Calculated properties

r²SCAN run on K3Ag2Cu2O8 (P-1) finished: volume of the conventional unit cell = 237.0 Å³, number of formula units Z = 1, volume per atom = 15.80 Å³
r2SCANh run on Ba1 Cu2 O4 (I41/a, #88) finished: cell volume (Z = 4) = 368.2 Å³
MACE-MPA-0 (machine-learned potential) run on InS (indium monosulfide) (I4/mcm, #140) finished: unit cell volume (16 atoms) = 432.0 Å³
MACE-MPA-0 (machine-learned potential) run on Fe8 Ga1 N4 (I4/m, #87) finished: unit cell volume (Z = 2) = 249.2 Å³
vdW-DF run on Ag1 Sc1 Se2 (C2/m, #12) finished: unit cell volume = 414.5 Å³, number of atoms in the cell = 16, volume per atom = 25.91 Å³
HISS run on Ba3 Fe1 O9 Sn2 (P-3m1, #164) finished: unit cell volume (Z = 1) = 199.0 Å³
r²SCAN run on Fe2 Ge4 Ru6 Ta1 Ti3 (R-3m, #166) finished: unit-cell volume (hexagonal axes) = 657.1 Å³, number of formula units Z = 3
PBEsol run on Al1 O1 Ti2 (P63/mmc, #194) finished: cell volume V (Z = 2) = 101.1 Å³